{"compound": "CaCr4C4", "space_group": "I4/m, No. 87", "method": "r2SCAN meta-GGA", "total spin moment [μB/formula unit]": 3.0}
{"compound": "Mg3O2", "space_group": "Immm, No. 71", "method": "r2SCAN meta-GGA", "total spin moment [μB/formula unit]": 0.00}
{"compound": "SrRuO4", "space_group": "I41/a", "method": "r2SCAN+U", "total spin moment [μB/formula unit]": 0.00}
{"compound": "Rb2MnCl6", "space_group": "P-3m1", "method": "DFT (PBE)", "total spin moment [μB/formula unit]": 0.00}
{"compound": "MgHCl", "space_group": "Pnma", "method": "r2SCAN meta-GGA", "total spin moment [μB/formula unit]": 0.00}
{"compound": "ScCoSb", "space_group": "F-43m, No. 216", "method": "r2SCAN meta-GGA", "total spin moment [μB/formula unit]": 0.00}
{"compound": "iron mononitride", "space_group": "I4/mmm, No. 139", "method": "r2SCAN meta-GGA", "total spin moment [μB/formula unit]": 0.00}
{"compound": "AgSrI", "space_group": "Pnma, No. 62", "method": "r2SCAN meta-GGA", "total spin moment [μB/formula unit]": 0.00}
{"compound": "LiAgNp2O2Te2", "space_group": "P-4m2, No. 115", "method": "r2SCAN meta-GGA", "total spin moment [μB/formula unit]": 0.00}
{"compound": "CsVWO6", "space_group": "C2, No. 5", "method": "r2SCAN meta-GGA", "total spin moment [μB/formula unit]": 0.00}
{"compound": "LiNi2PbF9", "space_group": "C2/c, No. 15", "method": "PBE+U", "remark": "another spin order may be lower", "total spin moment [μB/formula unit]": 3.00}
{"compound": "lizardite (Mg3Si2O5(OH)4)", "space_group": "P31m, No. 157", "method": "r2SCAN+rVV10", "total spin moment [μB/formula unit]": 0.00}